Computed values

DFT (r2SCAN) predicts that Sr3GaAlSn2 [Imm2] has a zz component of the Ga electric-field-gradient tensor in its principal axis system of -4.39 ×10²¹ V/m², a (Vxx − Vyy)/Vzz at the Ga site of 0.11, a Ga quadrupolar coupling magnitude of 18.1 MHz, a highest nuclear quadrupole resonance frequency of gallium of 9.09 MHz, a zz component of the Al electric-field-gradient tensor in its principal axis system of -1.34 ×10²¹ V/m² and a (Vxx − Vyy)/Vzz at the Al site of 0.26. RPA+ on HSE06's orbitals predicts that S diffusing interstitially in bixbyite Y2O3 (doubly negative) (remark: In r2SCAN a form with the displaced host atom further from the guest, or the host further rearranged, lies up to 1.1 eV below the lowest compact form; this method missed its lab check) has a three-dimensional diffusion barrier of 1.78 eV. r2SCAN+U predicts that Sc3MoO7 [C2221, #20] (remark: has imaginary modes) has a min. phonon freq. (imag. as negative) of -339 cm^-1, a high-frequency edge of the phonon DOS of 885 cm^-1 and a highest long-wavelength LO phonon frequency ωLO of 885 cm^-1. r2SCAN with spin–orbit coupling predicts that Cu3Au-type TaIr3 (remark: The undoped crystal's own electrons and holes change the coefficient by 10 μV/K or more up to 10²¹ per cm³ at 300 K, up to 10²¹ at 600 K and up to 10²¹ at 900 K, and the second set's often at heavier doping and lower temperature too. Those values, of which some even have their sign reversed, hang on the overlap, and on giving electrons and holes the same relaxation time) has an intrinsic conductivity normalised by the relaxation time τ at 300 K of 520 ×10¹⁸ per Ω m s, an intrinsic conductivity normalised by the relaxation time τ at 600 K of 520 ×10¹⁸ per Ω m s and an intrinsic conductivity normalised by the relaxation time τ at 900 K of 520 ×10¹⁸ per Ω m s.